## Tl2PuGeTe4 in P2/m
r2SCAN+rVV10 results
plasma frequency: 0.30 eV
Fermi velocity v<sub>F</sub> (rms): 1.27 ×10⁵ m/s
product of resistivity and mean free path: 824 ×10⁻¹⁶ Ω m²
lowest Drude plasma frequency: 0.21 eV
maximum plasma energy ħω_p: 0.37 eV
ρ<sub>0λ</sub> along the best axis: 633 ×10⁻¹⁶ Ω m²